DFT results

When Gd2GeCl2 (P-3m1) is calculated with r2SCAN+rVV10, the layer strain when freed is -0.4 %, the layer spacing in the crystal is 9.11 Å and the shortest contact between layers is 3.64 Å.

We ran r2SCAN+rVV10 on rhombohedral As3Se4 (R-3m) and found that its layer strain when freed is -0.4 %, its layer spacing in the crystal is 12.01 Å and its shortest contact between layers is 3.58 Å.

We ran r2SCAN+rVV10 on HfTaSe (P4/nmm) and found that its layer strain when freed is -0.3 %, its layer spacing in the crystal is 9.82 Å and its shortest contact between layers is 3.66 Å.

When rhombohedral ZrHTeBr (R3m) is calculated with r2SCAN+rVV10, the layer strain when freed is 0.0 %, the layer spacing in the crystal is 7.25 Å and the shortest contact between layers is 4.01 Å.